Simulation summary

Task: estimate the r²SCAN+rVV10 result for triclinic AgCl<sub>5</sub>Tc (P-1).
Answer: hole DOS mass m<sub>dh</sub> 4.4 m_e, effective density of states at the valence band edge at 300 K 2.3e+20 cm^-3 and ΔE to next VB (same spin) 0.03 eV

Q: What does r²SCAN give for orthorhombic Pt<sub>2</sub>Si<sub>2</sub>Y<sub>3</sub> (Cmcm)?
A: The C<sub>11</sub> is 207 GPa, the C<sub>12</sub> is 79.9 GPa, the C<sub>13</sub> is 89.8 GPa, the C<sub>22</sub> is 176 GPa, the C<sub>23</sub> is 81.5 GPa and the C<sub>33</sub> is 161 GPa.